Computed values

With r2SCAN, we obtain for Sc2TaIr9 [P4/mmm] a reflection dip wavelength λ_dip of 520 nm and a reflectivity at the bottom of the spectral dip of 51 %.
Calculations on Al2 La2 Pd3 Pt1 [No. 156] with r2SCAN yield a reflection dip wavelength λ_dip of 520 nm and a reflectivity at the bottom of the spectral dip of 34 %.
Calculations on ScRhSn [P-62m] with r2SCAN yield a reflection dip wavelength λ_dip of 440 nm and a reflectivity at the bottom of the spectral dip of 46 %.
With r2SCAN, we obtain for Pd1 Rh4 Zr5 [No. 123] a reflection dip wavelength λ_dip of 490 nm and a reflectivity at the bottom of the spectral dip of 30 %.
With r2SCAN, we obtain for Ir7 Nb1 [No. 225] a reflection dip wavelength λ_dip of 420 nm and a reflectivity at the bottom of the spectral dip of 65 %.
Calculations on Co1 Se2 Te1 [No. 12] with r2SCAN yield a reflection dip wavelength λ_dip of 650 nm and a reflectivity at the bottom of the spectral dip of 49 %.
Calculations on Al3 Cu6 Sr2 [No. 167] with r2SCAN yield a reflection dip wavelength λ_dip of 420 nm and a reflectivity at the bottom of the spectral dip of 46 %.
Calculations on Ru4 Ta3 Zr1 [No. 47] with r2SCAN yield a reflection dip wavelength λ_dip of 660 nm and a reflectivity at the bottom of the spectral dip of 46 %.
Calculations on Al2 N1 Ti6 [No. 139] with r2SCAN yield a reflection dip wavelength λ_dip of 620 nm and a reflectivity at the bottom of the spectral dip of 46 %.
Calculations on Ag1 Ba1 Ge2 Pd1 [No. 119] with r2SCAN yield a reflection dip wavelength λ_dip of 510 nm and a reflectivity at the bottom of the spectral dip of 36 %.
With r2SCAN, we obtain for B4 Hf1 Ta5 [No. 83] a reflection dip wavelength λ_dip of 730 nm and a reflectivity at the bottom of the spectral dip of 46 %.
With r2SCAN, we obtain for Al1 Ir2 Ti1 Y1 [No. 119] a reflection dip wavelength λ_dip of 390 nm and a reflectivity at the bottom of the spectral dip of 47 %.
With r²SCAN+rVV10, we obtain for CuSnSb2 [I-42d] a reflection dip wavelength λ_dip of 620 nm and a reflectivity at the bottom of the spectral dip of 32 %.
Calculations on Y6CSe3S2 [C2/m] with r2SCAN yield a reflection dip wavelength λ_dip of 520 nm and a reflectivity at the bottom of the spectral dip of 14 %.
Calculations on Ti2Ta2In [I4/mmm] with r2SCAN yield a reflection dip wavelength λ_dip of 410 nm and a reflectivity at the bottom of the spectral dip of 42 %.
Calculations on Nb1 Pd8 Ti2 [No. 12] with r2SCAN yield a reflection dip wavelength λ_dip of 510 nm and a reflectivity at the bottom of the spectral dip of 55 %.